Simulation summary

| Crystal | Symmetry | Case | Method | Remark | Result |
|---|---|---|---|---|---|
| Ga$_4$Ni$_5$Mn | P4/mmm, No. 123 | - | GGA-PBEsol | - | mean density of states in a window of roughly ±0.2 eV centred on E$_F$ 0.526 states/eV per atom; spin polarization P close to the Fermi level -8.00 %; largest local spin magnetic moment μ$_{spin}$ 3.281 Bohr magnetons |
| Al$_3$Co$_3$NbTa | P4mm, No. 99 | - | r2SCAN meta-GGA | doubtful: the average over energy may be far from the value at the Fermi level itself, and can even change the other way | mean density of states in a window of roughly ±0.2 eV centred on E$_F$ 0.833 states/eV per atom |
| Li$_2$Si | R-3m, No. 166 | - | optB88-vdW | - | mean density of states in a window of roughly ±0.2 eV centred on E$_F$ 0.188 states/eV per atom |
| Sr$_4$Ba | R-3m, No. 166 | - | GGA-PBEsol | - | mean density of states in a window of roughly ±0.2 eV centred on E$_F$ 1.230 states/eV per atom; free-carrier plasma energy averaged over all directions 2.143 eV; ab-plane unscreened plasma frequency 2.162 eV; intraband plasma energy for polarisation parallel to the c axis 2.105 eV; bulk resistivity × MFP, directional mean 33.84 10⁻¹⁶ Ω m²; (ρλ)_ab 33.49 10⁻¹⁶ Ω m² |
| FeMn$_3$Y$_2$Si$_4$ | P-4m2, No. 115 | - | r2SCAN meta-GGA | - | mean density of states in a window of roughly ±0.2 eV centred on E$_F$ 0.524 states/eV per atom; spin polarization P close to the Fermi level -30.17 %; largest local spin magnetic moment μ$_{spin}$ 2.475 Bohr magnetons |
| PdZr$_2$Sb$_3$ | P-4m2, No. 115 | (001)-plane biaxial strain: -1.5% | GGA-PBEsol | - | mean density of states in a window of roughly ±0.2 eV centred on E$_F$ 0.525 states/eV per atom; energy relative to the unstrained structure 5.361 meV/atom; average in-plane stress (tensile positive) -2.749 GPa |
| TlRu$_2$Sc$_3$ | P4/mmm, No. 123 | in the Sc$_3$Ru$_2$Al lattice | rSCAN | - | mean density of states in a window of roughly ±0.2 eV centred on E$_F$ 0.393 states/eV per atom |
| Al$_5$NiRu$_4$ | C2/m, No. 12 | +3% strain applied along the [010] axis | DFT-LDA | - | mean density of states in a window of roughly ±0.2 eV centred on E$_F$ 0.527 states/eV per atom |
| WNbSe$_4$ | P2/m, No. 10 | in the NbWS$_4$ lattice | rVV10 | - | mean density of states in a window of roughly ±0.2 eV centred on E$_F$ 0.522 states/eV per atom |
| rubidium tungsten bromide (Rb₂WBr₆) | Fm3̄m | on the lattice of Rb2UBr6 | r2SCAN meta-GGA | - | mean density of states in a window of roughly ±0.2 eV centred on E$_F$ 1.459 states/eV per atom |
| WBaAs$_3$ | C2/m, No. 12 | - | GGA-PBEsol | - | mean density of states in a window of roughly ±0.2 eV centred on E$_F$ 0.424 states/eV per atom; G$_{VRH}$ 20.06 GPa; isotropic Young's modulus in the Voigt–Reuss–Hill (VRH) scheme 52.30 GPa; Poisson's ratio (Voigt–Reuss–Hill average) 0.304; v$_L$ (polycrystal) 3.308 km/s; transverse elastic wave velocity in the polycrystal 1.756 km/s |
| Nb$_2$YB$_6$ | - | (10-10) thin film, ~14 Å thick ({11-20} of the parent hexagonal lattice) | GGA-PBEsol | - | mean density of states in a window of roughly ±0.2 eV centred on E$_F$ 0.242 states/eV per atom |
| V4FeMo3 | Fmmm | - | r²SCAN+rVV10 | - | mean density of states in a window of roughly ±0.2 eV centred on E$_F$ 0.668 states/eV per atom |
| Hf$_2$CuSb$_3$ | P-4m2, No. 115 | - | DFT-LDA | doubtful: the k-mesh, or the interpolation on it, may be too coarse | mean density of states in a window of roughly ±0.2 eV centred on E$_F$ 0.559 states/eV per atom |
| Al$_5$CoY | P4/mmm, No. 123 | +2% strain applied along the [100] axis | r2SCAN meta-GGA | - | mean density of states in a window of roughly ±0.2 eV centred on E$_F$ 0.260 states/eV per atom; energy relative to the unstrained structure 4.056 meV/atom; longitudinal stress in uniaxial tension (+) or compression (−) 3.866 GPa |
| RhMnHf$_2$ | P4/mmm, No. 123 | -0.8% strain applied along the [110] axis | r2SCAN meta-GGA | - | mean density of states in a window of roughly ±0.2 eV centred on E$_F$ 0.251 states/eV per atom; Fermi velocity averaged over the Fermi surface 4.365 10⁵ m/s; energy relative to the unstrained structure 0.684 meV/atom; longitudinal stress in uniaxial tension (+) or compression (−) -1.675 GPa |
| AlNb$_4$C$_2$As | P-6m2, No. 187 | - | r2SCAN meta-GGA | - | mean density of states in a window of roughly ±0.2 eV centred on E$_F$ 0.359 states/eV per atom |
| Lu2C | P-3m1 | - | LDA+SOC | - | mean density of states in a window of roughly ±0.2 eV centred on E$_F$ 0.831 states/eV per atom; Fermi velocity averaged over the Fermi surface 2.213 10⁵ m/s |
| VTaNb$_2$Ge$_2$ | Immm, No. 71 | - | GGA-PBEsol | - | mean density of states in a window of roughly ±0.2 eV centred on E$_F$ 0.634 states/eV per atom |
| Co$_2$NiGeSi$_2$ | P4mm, No. 99 | in the RuCo$_2$GeSi$_2$ lattice | r2SCAN meta-GGA | - | mean density of states in a window of roughly ±0.2 eV centred on E$_F$ 0.314 states/eV per atom; spin polarization P close to the Fermi level 7.83 %; largest local spin magnetic moment μ$_{spin}$ 0.966 Bohr magnetons |
| Pt$_2$Co$_5$ | C2/m, No. 12 | (100) surface, 8.0 Å thin film | GGA-PBEsol | - | mean density of states in a window of roughly ±0.2 eV centred on E$_F$ 1.160 states/eV per atom; largest local spin magnetic moment μ$_{spin}$ 2.006 Bohr magnetons |
| SrMg2Au2In2 | R-3m | - | r2SCAN meta-GGA | - | mean density of states in a window of roughly ±0.2 eV centred on E$_F$ 0.369 states/eV per atom |
| GaAgAuPd | I-4m2, No. 119 | - | HSE06 hybrid DFT | - | mean density of states in a window of roughly ±0.2 eV centred on E$_F$ 0.338 states/eV per atom; Fermi velocity averaged over the Fermi surface 10.05 10⁵ m/s |
| BaPt3O6 | Cmmm | - | r2SCAN meta-GGA | - | mean density of states in a window of roughly ±0.2 eV centred on E$_F$ 0.210 states/eV per atom; G$_{VRH}$ 53.61 GPa; isotropic Young's modulus in the Voigt–Reuss–Hill (VRH) scheme 147.0 GPa; Poisson's ratio (Voigt–Reuss–Hill average) 0.371; v$_L$ (polycrystal) 4.995 km/s; transverse elastic wave velocity in the polycrystal 2.265 km/s |